First-principles data

crystal & space group & case & functional & result \\
\hline
Sc3S4 & C2/m, No. 12 & - & r²SCAN & resistivity ρ at 300 K 33.0 uOhm cm \\
Al$_2$Cu$_2$S$_3$Se & C2, #5 & Nd substituting for Cu & r²SCAN with HSE06 band edges & number of unpaired electrons outside 4f shells in charge state +2 0.00; number of unpaired electrons outside 4f shells in charge state +1 1; number of unpaired electrons outside 4f shells in charge state 0 0.00; number of unpaired electrons outside 4f shells in charge state -1 1 \\
δ-UGd6O12 & - & - & N12 & largest on-site spin moment 6.735 μB \\
ZnNaKCl4 & P21/m, No. 11 & - & r²SCAN+rVV10 & ΔHf -1.89 eV per atom \\
MnAgTe2 & R-3m, No. 166 & - & r²SCAN & magnetic moment 1.00 μ_B/atom \\
LiCrW2O8 & C2/c & at 300 K & r²SCAN+U & lattice thermal conductivity (κl) along [100] 4.6 W/m-K; lattice thermal conductivity along the b axis 3.8 W/m-K; κ_lat (c axis) 7.8 W/m-K \\
Cu(111) on In2O3(0001) (corundum structure) & - & - & r²SCAN+rVV10 & interface spacing 2.00 Å \\
SrPdSnGe2 & I4mm & (001) surface, ending in half a plane of Sr over Sn and, on the other side, ending in half a plane of Sr over Pd & r²SCAN & avg. surface energy γs 0.85 J m⁻²; azimuthally averaged mean surface stress (tensile > 0) 0.3 N/m \\
(1 0 0) VZr2Hf2N5 surface & C2/m, No. 12 & 13.7-Å-thick slab & GGA-PBEsol & density of states within about 0.2 eV of the Fermi energy 0.492 states/eV per atom; spin polarisation of the electronic states near the Fermi level -3.60 %; largest on-site spin moment 0.902 μB \\
NiSrC2 & Amm2, No. 38 & electrons & HSE06 + spin-orbit coupling & S (300 K, doping 1e+18 cm⁻³) -559 μV/K; S (300 K, doping 1e+19 cm⁻³) -362 μV/K; S (300 K, doping 1e+20 cm⁻³) -177 μV/K; S (300 K, doping 1e+21 cm⁻³) -60 μV/K \\
GaZr2C & R-3m, No. 166 & - & r²SCAN & resistivity ρ at 300 K 23.0 uOhm cm \\
Sn2FeZr6 & P-62m, No. 189 & - & r²SCAN & mean atomic volume 21.6 Å³ per atom \\
AlZn2PdLa & Imm2, No. 44 & - & r²SCAN & elastic shear modulus 19.7 GPa; elastic modulus (E) 54.9 GPa; transverse contraction ratio 0.39; density 6.79 g/cm³; bulk modulus 84.9 GPa; universal anisotropy index A^U 2.8 \\
lithium hexafluorostannate (Li2SnF6) & P42/mnm, No. 136 & holes & r²SCAN + spin-orbit coupling & highest power factor normalised by the relaxation time at 300 K 6.1 ×10¹⁰ W/(m K² s); highest power factor normalised by the relaxation time at 600 K 13 ×10¹⁰ W/(m K² s); highest power factor normalised by the relaxation time at 900 K 16 ×10¹⁰ W/(m K² s) \\
TlNpBr5 & C2/c & - & r²SCAN+U & site-projected magnetic moment of Np 2.98 μB \\
Ni2SrB2 & Cmcm, No. 63 & - & r²SCAN & ΔHf -0.39 eV per atom \\